According to r2SCAN, rubidium platinum uranium sulfide (RbPtUS$_{3}$) (Cmcm) has a μ_Pt of -0.16 μ_B and a μ_U of 1.62 μ_B.